Computed values

Compound  Symmetry  System  Method  Remark  Result  experimental value
MoCu3La4O12  No. 11  -  r2SCAN+DMFT at 600 K  -  proportion of states on the magnetic ions at the poorer edge of the DMFT band gap, defined as 0 if the gap is absent or set by a broad band 12 %  -
Al2BiSe4  No. 126  Se vacancy  r2SCAN+rVV10 with HSE06 band edges  -  transition level (0/+2) above Ev 1.39 eV; transition level (0/+2) below Ec 1.63 eV; transition level (-2/0) above Ev 1.77 eV; transition level (-2/0) below Ec 1.24 eV; triple acceptor level (-3/-2) above Ev 2.43 eV; triple acceptor level (-3/-2) below Ec 0.59 eV  -
Hg2P3Cl(100) surface  No. 15  top layer Hg, then P, from the bulk band edges  DFT-HSE06  -  surface electron affinity χ 4.04 eV  -
BeAs2  No. 14  free holes  r2SCAN + SOC  The undoped crystal's own electrons and holes change the coefficient by 10 μV/K or more up to 10¹⁸ per cm³ at 900 K, and the second set's often at heavier doping and lower temperature too. Those values hang on the gap, and on giving electrons and holes the same relaxation time. r2SCAN usually makes a gap too narrow. HSE06 gives these bands a gap of 1.40 eV  Seebeck coefficient (1e+18 cm⁻³ doping, 300 K) 487 μV K⁻¹; Seebeck coefficient (1e+19 cm⁻³ doping, 300 K) 292 μV K⁻¹; Seebeck coefficient (1e+20 cm⁻³ doping, 300 K) 114 μV K⁻¹; Seebeck coefficient (1e+21 cm⁻³ doping, 300 K) 27 μV K⁻¹  -
Sr2Pd4Ga3Ge  P-4m2  -  DFT-r2SCAN  -  lightness (L*) 87; a* -3; CIELAB b* 13; chroma in the CIE L*a*b* colour space 14  -
α-CuMoO4  P-1  -  DFT-r2SCAN  -  mean net atomic charge of Cu from Bader analysis 1.33 e; mean net atomic charge of Mo from Bader analysis 2.73 e; mean net atomic charge of O from Bader analysis -1.02 e  -
ordered Mg2Sn0.5Ge0.5  No. 166  free holes  HSE06 + SOC  -  peak relaxation-time-normalized power factor at 300 K with S at least 100 μV K⁻¹ in absolute value 4.6 ×10¹⁰ W/(m K² s); peak relaxation-time-normalized power factor at 600 K with S at least 100 μV K⁻¹ in absolute value 22 ×10¹⁰ W/(m K² s); peak relaxation-time-normalized power factor at 900 K with S at least 100 μV K⁻¹ in absolute value 45 ×10¹⁰ W/(m K² s)  -
V3Ru4Ga  Pmmm  -  r2SCAN + SOC  -  magneto-crystalline anisotropy energy density K_MCA 0.093 MJ/m³; magnetocrystalline energy 0.021 meV per magnetic atom; spin magnetization μ₀M 0.15 T  -
Al4Au3IrY2  No. 115  -  DFT-r2SCAN  -  mean net atomic charge of Y from Bader analysis 1.79 e; mean net atomic charge of Ir from Bader analysis -2.32 e; mean net atomic charge of Au from Bader analysis -2.77 e; mean net atomic charge of Al from Bader analysis 1.76 e  -
rock-salt RbI  Fm-3m  on the r2SCAN+rVV10 structure  evGW0  -  calculated band gap 6.80 eV  band gap = 6.1 eV (rocksalt)
Ca2FeTaO6  P21/c  -  r2SCAN+U  -  u_rms(Ta) along a at 298 K 0.055 Å; root mean square displacement (RMSD) of Ta along the crystallographic b axis at 298 K 0.054 Å; rms displacement of Ta along c at 298 K 0.055 Å; u_rms(O) along a at 298 K 0.078 Å; root mean square displacement (RMSD) of O along the crystallographic b axis at 298 K 0.079 Å; rms displacement of O along c at 298 K 0.079 Å  -
C16H12BrNO3  No. 4  -  r2SCAN+rVV10  -  energy above the convex hull 256 meV atom⁻¹; E_coh 5.20 eV/atom; ρ_calc 1.73 g/cm^3  -
Ca2CuNi2V3O12  P21/c  -  r2SCAN+U  -  G-modulus 43 GPa; Young modulus 113 GPa  -
SnPt9Hf2  No. 123  -  DFT-r2SCAN  -  interband contribution to ε2 at 0.5 eV 11; interband contribution to ε2 at 0.75 eV 14; interband contribution to ε2 at 1 eV 18; interband contribution to ε2 at 1.25 eV 25; interband contribution to ε2 at 1.5 eV 39; interband contribution to ε2 at 2 eV 30  -
InAs(110) with a Sn overlayer  -  -  DFT-r2SCAN  -  areal energy density of the interface 0.37 J/m2  -
Fe2NiTlCl8  No. 8  -  r2SCAN+U+rVV10  -  average electron effective mass 15.00 m_0  -
CuMnTe2  P-4m2  -  r2SCAN+rVV10  -  magnetization M 1.00 μB per atom  -
Cu2SrSb2O4Se2  No. 139  -  r2SCAN+rVV10  -  Sr 4d projected DOS at the Fermi level (states/eV per Sr atom) 0.017; Cu 3d projected DOS at the Fermi level (states/eV per Cu atom) 0.41; Sb 5s projected DOS at the Fermi level (states/eV per Sb atom) 0.13; Sb 5p projected DOS at the Fermi level (states/eV per Sb atom) 0.073; O 2p projected DOS at the Fermi level (states/eV per O atom) 0.097; Se 4p projected DOS at the Fermi level (states/eV per Se atom) 0.77  -
Ti3In4Br12  No. 8  -  r2SCAN+U+rVV10 shifted to the HSE06 gap  -  refractive index n for 589 nm light polarised almost normal to the a–b plane 1.80; real part of the refractive index for E ∥ b at 589 nm 2.27; n (λ = 589 nm, E at 3° to a) 2.28  -
Ir4Cu5Al3  P3m1  -  DFT-HSE06  -  ΔHf -0.30 eV/atom  -
Al10MgO16  No. 160  -  DFT-r2SCAN  -  ωLO,max 927 cm⁻¹  -
AuPdTi  No. 107  -1% [110] uniaxial strain  DFT-r2SCAN  -  mean transverse strain ε_trans 0.262 %  -
PbSr5Se6  No. 162  -  DFT (LDA)  -  ΔHf -1.90 eV/atom  -
SrSiO3  P-1  -  r2SCAN+rVV10  -  ρ_calc 3.90 g/cm^3; energy relative to the most stable decomposition products 11 meV atom⁻¹; E_coh 6.36 eV/atom  SrSiO3 (monoclinic, C2/c): density = 3.65 g/cm³